Computed values

Formula & Space group & System & Theory & Remark & Net magnetic moment [μB/atom] \\
\hline
RbCrTeO6 & P312 & at 10 GPa & HSE06 & - & 0.11 \\
tetragonal Y$_{3}$Ir$_{2}$Ag & P4/mmm & - & r2SCAN & - & 0.00 \\
Bi2In13Se21 & R-3 & - & r2SCAN & - & 0.00 \\
CaPtTeO6 & P312 & - & r²SCAN+rVV10 & - & 0.00 \\
trigonal Li$_{3}$NdBi$_{2}$ & P$\bar{3}$m1 & (11$\bar{2}$0) facet, 4.7 Å film & PBEsol & - & 0.53 \\
rhombohedral YV$_{6}$S$_{8}$ & R$\bar{3}$ & - & PBEsol & the magnetic order is undecided & 0.07 \\
triclinic NaZn$_{6}$Mo$_{16}$TcO$_{56}$ & P1 & - & r2SCAN & the magnetic order is undecided & 0.05 \\
RbAcCuO3 & C2/m & - & r²SCAN+U & - & 0.00 \\